When tetragonal Ni-Au compound Ni4Au3 (I4/mmm) (spin polarization neglected) is calculated with DFT-LDA (remark: doubtful: it includes the strain energy of another functional's geometry), the total energy minus that of the run with ferromagnetic starting moments is 3.57 meV per Ni atom.